{"compound": "Zn2SnGeP4", "space_group": "I-4", "method": "MACE-MPA-0 (machine-learned potential)", "unit cell volume [Å³]": 352.8, "number of atoms in the cell": 16}
{"compound": "Mo2S3", "space_group": "No. 11", "method": "PBE+D3", "cell volume V (10 atoms) [Å³]": 159.4}
{"compound": "Ga3B2As4Sb", "space_group": "No. 44", "method": "PET-OMat-S (machine-learned potential)", "volume of the conventional unit cell [Å³]": 409.9, "number of atoms in the cell": 20}
{"compound": "Zr3MoRh2", "space_group": "No. 123", "method": "PBEsol", "unit cell volume (6 atoms) [Å³]": 104.8}